## Hf2SnS2Se4 in P3m1
r2SCAN+D3(BJ) results
volume of the unit cell: 221.0 Å³
number of formula units Z: 1

## TaIr5 in Cmmm
SevenNet-0 (machine-learned potential) results
volume of the unit cell (Z = 2): 180.3 Å³

## Co2Si in Pnma
DFT (r2SCAN) results
cell volume: 125.3 Å³
number of atoms in the cell: 12

## Nb2MoSi6 in Immm
PET-OMat-S (machine-learned potential) results
cell volume V: 259.7 Å³
number of formula units Z: 2

## Mg3ZnSi4O12 in C2
DFT (PBEsol) results
unit cell volume: 562.6 Å³
number of formula units Z: 2

## Y3Mg2Pd2 in Cmmm
DFT (r2SCAN) results
volume of the conventional unit cell (14 atoms): 342.3 Å³

## Al2NP in P3m1
optB86b-vdW results
unit cell volume: 60.45 Å³
number of formula units Z: 1

## CsTlHg2Sb2 in P-3m1
DFT (PBEsol) results
cell volume V: 206.2 Å³
number of formula units Z: 1

## CsRbH2I4 in I422
hybrid DFT (HSE06) results
conventional cell volume: 672.1 Å³
number of atoms in the cell: 16

## InLiSe in C2/m
MACE-MPA-0 (machine-learned potential) results
unit cell volume (24 atoms): 686.4 Å³

## ScBiAs2O8 in Pnc2
DFT (r2SCAN) results
volume of the unit cell: 286.0 Å³
number of formula units Z: 2

## Zr2RuN in P6_3/mmc
PET-MAD-S 1.6 (machine-learned potential) results
unit-cell volume (Z = 2): 122.0 Å³
volume per atom: 15.25 Å³

## La2InGe in P4/mmm
hybrid DFT (HSE06) results
cell volume V (4 atoms): 112.7 Å³

## MnAuNbS4 in Cm
r2SCAN+rVV10 results
cell volume (Z = 2): 251.0 Å³

## NaLaVO4 in P4/nmm
DFT (PBEsol) results
remark: not the ground state
unit-cell volume: 176.0 Å³
number of atoms in the cell: 14
volume per atom: 12.57 Å³

## Cu2CdSnTe2S2 in Fmm2
HISS results
unit cell volume: 814.4 Å³
number of atoms in the cell: 32
volume per atom: 25.45 Å³

## LaBiAl2O6 in P4_2/mcm
DFT (PBEsol) results
unit cell volume (Z = 2): 214.7 Å³

## Y2SnSe4 in C2/m
DFT (PBEsol) results
volume of the unit cell (14 atoms): 402.2 Å³
volume per atom: 28.73 Å³

## chalcopyrite TlCuS2 in I-42d
r2SCANh results
unit cell volume (Z = 4): 353.6 Å³

## SnSi2O6 in C222
DFT (PBEsol) results
unit cell volume (Z = 2): 292.7 Å³

## Na2CrO4 in R-3
DFT (PBEsol) results
unit-cell volume (hexagonal axes): 1913 Å³
number of formula units Z: 18

## MnNiTi2O6 in R3
rigid-ion Morse (force field) results
remark: not the ground state
cell volume (hexagonal axes): 314.1 Å³
number of atoms in the cell: 30
volume per atom: 10.47 Å³

## CaH2 in Fm-3m
DFT (PBEsol) results
unit cell volume (Z = 4): 154.3 Å³

## CeCoAl2 in Cmcm
DFT (r2SCAN) results
volume of the unit cell (16 atoms): 298.6 Å³